Task: estimate the PET-OMat, harmonic, on a structure that the potential relaxed and DFT didn't result for TiAl2Te5 [C2/m, no. 12].
Answer: MLIP ratio of the top to the bottom of the first phonon gap (1 if gapless) 1.12, ZPE (MLIP) 26.7 meV/atom and vibrational entropy at 298 K by a learned potential 332.8 J/(mol K)

Q: What does DFT-r2SCAN give for Ca3K2Si3O10 [C2/c, no. 15]?
A: The entropy of lattice vibrations at 50 K is 20 J/(mol K), the entropy of lattice vibrations at 100 K is 86 J/(mol K), the entropy of lattice vibrations at 200 K is 229 J/(mol K), the entropy of lattice vibrations at 298 K is 347 J/(mol K), the entropy of lattice vibrations at 600 K is 605 J/(mol K) and the entropy of lattice vibrations at 1000 K is 819 J/(mol K).